{"formula": "PtSTe", "sg": "P6₃mc, hexagonal", "xc": "PBE+D3(BJ)", "unit cell volume [Å³]": 123.1, "number of atoms in the cell": 6}
{"formula": "NaAgCl₂", "sg": "P4̄m2, tetragonal", "xc": "GGA-PBEsol", "volume of the conventional unit cell [Å³]": 108.3, "number of formula units Z": 1}
{"formula": "B2 IrAl", "sg": "Pm3̄m, cubic", "xc": "HSE06+D3", "conventional cell volume (Z = 1) [Å³]": 25.60, "volume per atom [Å³]": 12.80}
{"formula": "CaMg₅As₄", "sg": "P3̄m1, trigonal", "xc": "MACE-MPA-0 (machine-learned potential)", "volume of the conventional unit cell [Å³]": 228.3, "number of formula units Z": 1}
{"formula": "Sr3CaSi4O12", "sg": "C2", "xc": "r²SCAN", "unit cell volume (40 atoms) [Å³]": 537.2}
{"formula": "Zr₃NbMg₂C₂", "sg": "P6̄m2, hexagonal", "xc": "GGA-PBEsol", "volume of the conventional unit cell [Å³]": 284.8, "number of atoms in the cell": 16, "volume per atom [Å³]": 17.80}
{"formula": "Zr2Fe12P7", "sg": "P-6", "xc": "GGA-PBE", "cell volume V (Z = 1) [Å³]": 243.4, "volume per atom [Å³]": 11.59}
{"formula": "Cs₂HAuBr₆", "sg": "I4/mmm, tetragonal", "xc": "HSE", "volume of the conventional unit cell [Å³]": 704.8, "number of atoms in the cell": 20}
{"formula": "CuAuSn2", "sg": "P-3m1", "xc": "r²SCAN", "unit cell volume (4 atoms) [Å³]": 82.64}
{"formula": "Rb₂Na₂PBr", "sg": "P4mm, tetragonal", "xc": "PET-MAD-S 1.6 (machine-learned potential)", "unit-cell volume [Å³]": 197.0, "number of formula units Z": 1}
{"formula": "Sr₂SbAsO₆", "sg": "C2/m, monoclinic", "xc": "GGA-PBEsol", "unit cell volume (20 atoms) [Å³]": 264.8}
{"formula": "Pb₃WO₆", "sg": "R3̄, rhombohedral", "xc": "r²SCAN", "volume of the conventional unit cell (hexagonal axes, 60 atoms) [Å³]": 997.2}
{"formula": "LaRhAl4Si2", "sg": "P4/mmm", "xc": "r²SCAN", "volume of the unit cell (8 atoms) [Å³]": 145.1, "volume per atom [Å³]": 18.14}
{"formula": "Be₃ZnTe₃S", "sg": "R3m, rhombohedral", "xc": "HSE", "unit cell volume (hexagonal axes, Z = 3) [Å³]": 519.8}
{"formula": "As₂V₂O₇", "sg": "P2₁/c, monoclinic", "xc": "PBE+U", "volume of the unit cell [Å³]": 284.9, "number of atoms in the cell": 22}
{"formula": "red bronze KMo₃O₉", "xc": "r²SCAN", "unit cell volume [Å³]": 714.5, "number of atoms in the cell": 52}
{"formula": "CuI₃", "sg": "Cm, monoclinic", "xc": "r2SCAN+rVV10", "unit cell volume [Å³]": 269.4, "number of atoms in the cell": 8}
{"formula": "ZrW₃Se₇Te", "sg": "P3m1, trigonal", "xc": "HSE06+D3(BJ)", "volume of the conventional unit cell (Z = 1) [Å³]": 245.6}
{"formula": "Co₃FeF₁₂", "sg": "P1̄, triclinic", "xc": "r2SCAN+U", "conventional cell volume [Å³]": 683.0, "number of atoms in the cell": 48}
{"formula": "L10 AuCu", "xc": "WC", "unit cell volume [Å³]": 28.56, "number of formula units Z": 1}
{"formula": "NbNiAl₂", "sg": "I4̄m2, tetragonal", "xc": "GGA-PBEsol", "unit cell volume (Z = 2) [Å³]": 115.3}
{"formula": "beta-GaN", "xc": "optB88-vdW", "conventional cell volume (Z = 4) [Å³]": 95.18}
{"formula": "IrGe", "sg": "Pnma, orthorhombic", "xc": "rev-vdW-DF2", "unit cell volume (Z = 4) [Å³]": 129.5}
{"formula": "Ag", "xc": "vdW-DF-C09", "conventional cell volume (4 atoms) [Å³]": 67.37}
{"formula": "fcc Ti", "xc": "r²SCAN", "cell volume V [Å³]": 69.44, "number of atoms in the cell": 4}
{"formula": "In₂Al₅As₄Sb₃", "sg": "R3m, rhombohedral", "xc": "revPBE0+SOC", "cell volume (hexagonal axes) [Å³]": 1151, "number of atoms in the cell": 42}
{"formula": "filled skutterudite CeOs₄P₁₂", "xc": "SCAN", "cell volume [Å³]": 520.9, "number of formula units Z": 2}
{"formula": "Ti3NbO8", "sg": "P2/m", "xc": "r2SCAN+rVV10", "cell volume (12 atoms) [Å³]": 128.4}
{"formula": "CsAgHgSe₂", "sg": "Cmme, orthorhombic", "xc": "r2SCAN+rVV10", "unit-cell volume (20 atoms) [Å³]": 608.0}
{"formula": "Al4InN5", "sg": "R-3m", "xc": "GGA-PBEsol", "volume of the conventional unit cell (hexagonal axes, 30 atoms) [Å³]": 273.8, "volume per atom [Å³]": 9.128}
{"formula": "monoclinic HfO2", "sg": "P21/c", "xc": "PET-OMat-S (machine-learned potential)", "unit-cell volume (Z = 4) [Å³]": 140.1}
{"formula": "ScRh₅Ge₃", "sg": "P6₃/m, hexagonal", "xc": "r²SCAN", "cell volume V (Z = 6) [Å³]": 828.4}